Simulation summary

triclinic CsHg2MnBr8 (P-1, triclinic) by r2SCAN+U+rVV10 => highest nuclear quadrupole resonance frequency of manganese 1.10 MHz